According to r²SCAN+rVV10, CaLi₂S₄Sn (I4̄2m) has a net moment m per formula unit of 0.00 μ_B. At the DFT (PBE) level, BaCoSb (Pnma) (remark: another spin order may be lower) shows a total spin moment per formula unit of 1.5 μB. At the DFT (PBE) level, C₂Ni₂Pd (Cmcm) shows a total magnetic moment of 0.00 μB per formula unit. According to DFT (r2SCAN), CrCuRbSSeTe (P2₁/m) has a net magnetic moment of 2.60 μB per formula unit. According to r²SCAN+rVV10, Er₂InSe (Cmcm) (remark: 4f moments left out) has a magnetic moment of 0.00 μB per formula unit. At the MS-B86bl level, Co₂Fe₂GaIr₂Si (P4̄m2) (remark: another spin order may be lower) shows a net moment per formula unit of 9.22 μB. According to DFT (PBE), GaMn₃N (R3̄m) has a total spin moment per formula unit of 0.00 μB. According to DFT (r2SCAN), O₅SSr₂ (C2/m) has a total magnetic moment of 0.00 μB/formula unit. At the DFT (PBE) level, Cl₃Cs₂I₃Ir (R3m) (remark: another spin order may be lower) shows a net moment of 1.00 μB/formula unit. At the DFT (r2SCAN) level, LiCeO2 (P4/mmm) shows a magnetic moment of 0.00 μB/formula unit. According to r²SCAN+rVV10, Na2Zr(OH)6 (R-3) has a net moment per formula unit of 0.00 μB. According to DFT (r2SCAN), Pd₅Sr (P6/mmm) has a net moment per formula unit of 0.00 μB. At the r²SCAN+rVV10 level, BaCaSi (Pnma) shows a net moment m per formula unit of 0.00 μ_B. At the HISS level, NdS₆Y₃ (P2₁/m) (remark: other calculations of this phase find no net moment) shows a magnetic moment of 3.0 μB/formula unit. At the r²SCAN+rVV10 level, Ca3P2 (C2/m) shows a total magnetic moment of 0.00 μB/formula unit. According to r²SCAN+rVV10, H₂NiO₂ (Cm) has a total spin moment per formula unit of 0.00 μB.